monoclinic Sn₄S₃Se₅ (space group #6)
functional: PET-OMAD-S+D3(BJ) (machine-learned potential)
unit cell volume: 271.1 Å³
number of formula units Z: 1
volume per atom: 22.59 Å³

trigonal Ag₂BaSe₂ (space group #164)
functional: DFT-PBEsol
unit cell volume (5 atoms): 127.7 Å³

tetragonal CrBa₂SO₆ (space group #139)
functional: PBE+U
unit cell volume: 253.8 Å³
number of formula units Z: 2
volume per atom: 12.69 Å³

cubic Cu₃Pt₄Si (space group #229)
functional: DFT-r2SCAN
unit cell volume (Z = 2): 214.4 Å³

monoclinic AgCdPt₃ (space group #10)
functional: vdW-DF3-opt2
unit cell volume (10 atoms): 161.8 Å³

monoclinic Sr₃B₂S₆ (space group #15)
functional: DFT-r2SCAN
unit cell volume (44 atoms): 1031 Å³

rhombohedral ZrHfCO (space group #160)
functional: DFT-r2SCAN
unit cell volume (hexagonal axes): 148.8 Å³
number of atoms in the cell: 12
volume per atom: 12.40 Å³

rhombohedral VMgO₃ (space group #161)
functional: DFT-r2SCAN
unit cell volume (hexagonal axes, Z = 12): 588.0 Å³

Cs2TlCuVTe4 (space group C2)
functional: DFT-r2SCAN
unit cell volume: 740.9 Å³
number of atoms in the cell: 18
volume per atom: 41.16 Å³

rhombohedral NiCuSi₄ (space group #166)
functional: DFT-r2SCAN
unit cell volume (hexagonal axes): 249.3 Å³
number of atoms in the cell: 18

CsCl-type LaZn (space group Pm-3m)
functional: r2SCAN+rVV10
unit cell volume: 51.92 Å³
number of formula units Z: 1

Ca3Zn2Cd2 (space group Immm)
functional: BEEF-vdW
unit cell volume (14 atoms): 384.6 Å³

monoclinic PtGeTe (space group #14)
functional: r2SCAN+rVV10
unit cell volume: 256.4 Å³
number of atoms in the cell: 12
volume per atom: 21.37 Å³

orthorhombic Al₂InAs₃ (space group #31)
functional: r2SCAN+rVV10
unit cell volume (36 atoms): 878.8 Å³

hexagonal Ca₃NBi (space group #194)
functional: OFR2
unit cell volume (10 atoms): 242.6 Å³

rhombohedral Sn₃SiO₈ (space group #148)
functional: MACE-MPA-0 (machine-learned potential)
unit cell volume (hexagonal axes): 373.1 Å³
number of formula units Z: 3
volume per atom: 10.36 Å³

rhombohedral Al₆SbAs₅ (space group #146)
functional: MACE-MPA-0 (machine-learned potential)
unit cell volume (hexagonal axes, Z = 3): 875.8 Å³

tetragonal CuCs₂PBr₆ (space group #123)
functional: DFT-PBEsol
unit cell volume (10 atoms): 284.4 Å³

Ge3SSeTe (space group P3m1)
functional: DFT-r2SCAN
unit cell volume: 145.3 Å³
number of atoms in the cell: 6

MnCdPI (space group P3m1)
functional: MACE-MPA-0 (machine-learned potential)
unit cell volume: 97.48 Å³
number of formula units Z: 1
volume per atom: 24.37 Å³

scheelite-type LuAsO₄
functional: DFT-HSE06
unit cell volume: 272.0 Å³
number of formula units Z: 4
volume per atom: 11.33 Å³

monoclinic MoCaBa₃O₇ (space group #11)
functional: DFT-r2SCAN
unit cell volume (Z = 2): 384.0 Å³
volume per atom: 16.00 Å³

Fe2Pt3Zn (space group P4/mmm)
functional: DFT-r2SCAN
unit cell volume: 84.00 Å³
number of atoms in the cell: 6

rhombohedral Ga₃B₂NP₄ (space group #160)
functional: DFT-r2SCAN
unit cell volume (hexagonal axes, Z = 3): 450.1 Å³